| Compound | Symmetry | Method | Mean free path of electrons at 300 K [nm] |
|---|---|---|---|
| cubic La3 O1 Sn1 | Pm-3m | phonons alone in r2SCAN, at 300 K | 2.7 |
| hexagonal C1 Hf2 Tl1 | P6_3/mmc | phonons alone in PBEsol, at 300 K | 18.7 |